Li2GeF6 (P42/mnm, no. 136), fluorine monovacancy (V_{F}), site 4f at 0.28 0.28 0 by r²SCAN with HSE06 band edges => ZPL energy for hole capture by the 0 charge state 5.59 eV, reorganization energy for hole capture by the q = 0 defect 2.66 eV, average phonon energy for hole capture in charge state 0 53 meV, lower-bound Huang-Rhys factor for capture of a hole by the defect with charge 0 50.6, classical barrier for nonradiative hole capture in charge state 0 0.81 eV, emission maximum assuming radiative hole capture by a center of charge 0 2.93 eV
Zn2InCrS5 (Pc) by r²SCAN+rVV10 => theoretical density 4.08 g/cm3, decomposition energy (negative if stable) 50 meV per atom, crystal binding energy relative to isolated atoms 3.71 eV/atom
Sr5Sn2Bi (I4/mcm) by r2SCAN => principal component of the electric field gradient at the tin site 23.2 ×10²¹ V/m², EFG asymmetry parameter η at the Sn site 0.24, principal component of the electric field gradient at the bismuth site 5.35 ×10²¹ V/m², EFG asymmetry parameter η at the Bi site 0.00, absolute value of eQV_zz/h at the bismuth nucleus 54.6 MHz, highest NQR transition frequency for Bi 9.10 MHz
Ag2GeTe3 (Cmc21, no. 36), conduction electrons by r²SCAN with spin–orbit coupling (remark: The undoped crystal's own electrons and holes change the coefficient by 10 μV/K or more up to 10¹⁹ per cm³ at 600 K and up to 10²⁰ at 900 K, and the second set's often at heavier doping and lower temperature too. Those values hang on the gap, and on giving electrons and holes the same relaxation time. r2SCAN usually makes a gap too narrow. HSE06 gives these bands a gap of 0.44 eV) => max. power factor/τ (T = 300 K) 8.9 ×10¹⁰ W/(m K² s), max. power factor/τ (T = 600 K) 20 ×10¹⁰ W/(m K² s), max. power factor/τ (T = 900 K) 25 ×10¹⁰ W/(m K² s)
LaYIn (P63/mmc) by r2SCAN => resistivity–mean free path product along the worst axis 24.1 ×10⁻¹⁶ Ω m², current spin polarization 39 %
HfRh (Pnma) by r2SCAN => resistivity–mean free path product along the worst axis 29.6 ×10⁻¹⁶ Ω m²
HoCo3Cu2 (P6/mmm, no. 191) by r2SCAN => cell volume per atom 13.9 Å^3/atom
BaCuGa2 (Cmcm, no. 63) by PBEsol => cell volume per atom 22.0 Å^3/atom
CdH2Se2O8 (P21/c) by r²SCAN shifted to the HSE06 gap => refractive index nb at 589 nm 1.68, index of refraction at 25° to the a-axis for a wavelength of 589 nm 1.69, refractive index at 589 nm at 45° to the c axis 1.72
InF (Pbcm) by r²SCAN+rVV10 => Bader volume averaged over In sites 24.5 Å3, Bader volume averaged over F sites 13.1 Å3
ScGaO3 (P63cm, no. 185) by r2SCAN => stiffness coefficient c11 295 GPa, stiffness coefficient c12 150 GPa, stiffness coefficient c13 142 GPa, stiffness coefficient c33 325 GPa, stiffness coefficient c44 119 GPa
TlAgTiBr6 (P312, no. 149) by HSE06 => computed lowest direct bandgap 1.82 eV, computed electronic band gap Eg with SOC included 1.55 eV, computed min. direct gap (incl. SOC) 1.72 eV
Ca3HfMn2O9 (P-3m1, no. 164), on the lattice of Sr3HfMn2O9 by PBEsol+U => maximum atom-resolved spin moment 2.920 μ_B
GeTe2 (Fdd2) by r²SCAN+rVV10 => E above hull 40 meV per atom, crystal binding energy relative to isolated atoms 3.03 eV/atom, theoretical density 4.97 g/cm3, formation enthalpy with spin-orbit coupling -0.005 eV/atom
MoZr3STe7 (P3m1, no. 156) by r²SCAN+rVV10 => enthalpy of formation -0.88 eV/atom
SrMg2P2 (P-3m1), (10-12) surface, ending in P over Mg, from the bulk band edges by r2SCAN => CBM depth below vacuum 2.79 eV
amorphous As13P9Se78 by r²SCAN+rVV10 (remark: a learned potential made the glass) => density (d) 4.113 g/cm3, tensile modulus 12.809 GPa, average coordination number 2.227, avg. bond length 2.365 Å, energy of formation from the elements 0.033 eV/atom
Hf3SiO8 (P-43m) by r²SCAN with spin–orbit coupling => VB spin splitting 0.00 meV, conduction-band spin splitting 7 meV
NaBr·H2O (Pmma, no. 51) by r²SCAN+rVV10 shifted to the HSE06 gap => direct absorption onset at α = 1 μm⁻¹ 5.72 eV, computed absorption onset relative to the band gap 0.14 eV, direct absorption onset at α = 10 μm⁻¹ 6.36 eV, direct absorption coefficient at 589 nm 0.00 per μm, ideal solar cell efficiency η (thickness L = 0.5 μm, direct absorption) 0.0 %
ordered Hg0.75Zn0.25Se0.5Te0.5 (Amm2, no. 38) by r2SCAN (remark: without LO-TO splitting) => top zone-centre optical mode 167 cm-1
Pd2CuSn (Pmmn) by r2SCAN => enthalpy of formation -0.39 eV/atom
Sr2PtO3 (Immm, no. 71), conduction electrons by r²SCAN with spin–orbit coupling (remark: The undoped crystal's own electrons and holes change the coefficient by 10 μV/K or more up to 10¹⁸ per cm³ at 600 K and up to 10¹⁹ at 900 K, and the second set's often at heavier doping and lower temperature too. Those values hang on the gap, and on giving electrons and holes the same relaxation time. r2SCAN usually makes a gap too narrow. HSE06 gives these bands a gap of 1.98 eV) => thermoelectric power at 300 K and a carrier density of 1e+18 cm⁻³ -625 uV/K, thermoelectric power at 300 K and a carrier density of 1e+19 cm⁻³ -426 uV/K, thermoelectric power at 300 K and a carrier density of 1e+20 cm⁻³ -228 uV/K, thermoelectric power at 300 K and a carrier density of 1e+21 cm⁻³ -50 uV/K
Mg2ScAg (F-43m, no. 216) by AM05+SOC => density of states N(E) averaged over approximately EF ± 0.2 eV 0.604 states/eV per atom, mean Fermi speed 3.963 10⁵ m/s
Ti4Mo3Ni (Pmmm) by r2SCAN => unscreened plasma energy of the conduction electrons 5.34 eV, lowest principal unscreened plasma frequency 4.17 eV, lowest plasmon energy ħω_pl 11.79 eV, Q_LSP (−ε′/ε″) at 633 nm 0.24, solar absorptance of an opaque sample 33 %, visible light transmission (VLT) through a 10 nm film 21 %